formula & symmetry & case & theory & remark & result \\
\hline
FeGa2Se4 & P-42m & temperature: 300 K & r2SCAN & - & lattice contribution to the thermal conductivity parallel to a 12 W/m·K; lattice thermal conductivity along the b axis 12 W/m·K; lattice thermal conductivity along the c axis 9.4 W/m·K \\
As5BrCa8 & I-4 & - & HSE06 & - & calculated smallest direct gap 2.12 eV; calculated SOC-corrected band gap 2.05 eV \\
Pt3In7 & Im-3m & - & r2SCAN & - & enthalpy of formation -0.54 eV per atom \\
As2CdGaPd10 & Pmmm & substitutional silver on the palladium site (next to 2 As), 10% Ag doping & r2SCAN & doubtful: the average over energy may be far from the value at the Fermi level itself, and can even change the other way & density of electronic states g(E) within roughly 0.4 eV on either side of the Fermi level 0.217 states/eV per atom \\
DyLi3Sb2 & P-3m1 & antimony interstitial & r2SCAN with HSE06 band edges & further charges may be stable; 4f levels left out & acceptor ionization energy (0/1-) 0.01 eV; E_CBM - E(0/1-) 0.12 eV \\
glassy In–Sn–O (20.2 at.% In, 16.5 at.% Sn and 63.3 at.% O) & - & - & r2SCAN with HSE06's shift & a learned potential made the glass & index of refraction at 633 nm 2.094 \\
KNaBe2F6 & C2/c & - & r2SCAN & - & enthalpy of formation -3.36 eV per atom \\
Mn2RhO6 & P-31m & - & r2SCAN + SOC & - & MAE/V 0.60 MJ/m³; E_MCA 0.12 meV per magnetic atom; anisotropy field B_a 2.5 T; κ (magnetic hardness) 1.44; theoretical limit of the magnetic energy product (BH)_max 72 kJ/m³; total spin magnetisation (μ₀M_spin) 0.60 T \\
Ca2NbO6Ti(001) surface & P2_1/m & outermost layer 2 O, subsurface Ca & r2SCAN & - & work function φ 3.54 eV \\
Mo3Nb2Ta & P4/mmm & - & r2SCAN & - & resistivity ρ_a at T = 300 K 4.7 μΩ-cm; ρ (I ∥ c) at 300 K 5.7 μΩ-cm \\
Ge2MgYZn & P3m1 & - & MS-B86bl & - & density of electronic states g(E) within roughly 0.2 eV on either side of the Fermi level 0.411 states/eV per atom \\
Ba5Sr4Ca4 & Cm & - & r2SCAN & - & theoretical density 2.73 g/cm3 \\
BaPrCuS3 & Cmcm & - & r2SCAN+rVV10 & - & average volume per atom 24.4 Å³/atom \\
ytterbium oxychloride & R-3m & uniaxial strain ε = -3% along [11-20] & HSE06+BSE & - & binding energy E_b of the lowest-energy direct exciton 0.875 eV; lowest bright exciton energy 5.820 eV; refractive index at λ = 589 nm from the Bethe–Salpeter equation 1.986 \\
VRuAs & F-43m & - & PET-MAD-S 1.6 (machine-learned potential) & - & average volume per atom 15.9 Å³/atom \\
cubic C(110) with a rhombohedral GeTe(11-20) overlayer & - & - & r2SCAN+rVV10 with HSE06 band edges & - & band offset VBM(film) − VBM(substrate) 1.48 eV; band offset CBM(film) − CBM(substrate) -3.12 eV \\